With PET-OMAD-S (machine-learned potential), we obtain for Cu6Ga2N (space group Fm-3m) a lowest Γ-point phonon frequency excluding acoustic modes (imaginary reported as negative) of 69.93 cm⁻¹, a directionally averaged linear coefficient of thermal expansion (CTE) at 300 K of 21.86 10⁻⁶/K, a Grüneisen constant γ at 300 K of 2.712, a constant-pressure heat capacity (Cp) at 300 K of 220.05 J/(mol K) and a S_298.15 of 337.50 J/(mol K). With r²SCAN, we obtain for Ag5GaLa6 (space group Immm) an energy above hull (E_hull) of 16 meV atom⁻¹, a cohesive energy of 3.72 eV/atom, a total density of states (TDOS) at EF of 0.90 per eV per atom, a Sommerfeld constant without mass enhancement of 25.3 mJ/(mol K²) and a density of 7.22 g/cm³.